Computed values

Ca3LaGe2 (Pmc21, orthorhombic) by r²SCAN → elastic stiffness C11 71.8 GPa, elastic stiffness C12 29.2 GPa, elastic stiffness C13 26.9 GPa, elastic stiffness C22 69.6 GPa, elastic stiffness C23 27.3 GPa, elastic stiffness C33 71.7 GPa
PbTi2O6 (C2/m, monoclinic) by r²SCAN → elastic stiffness C44 56.6 GPa, elastic stiffness C55 76.6 GPa, elastic stiffness C66 50.9 GPa, elastic stiffness C15 21.6 GPa, elastic stiffness C25 -26.2 GPa, elastic stiffness C35 -1.1 GPa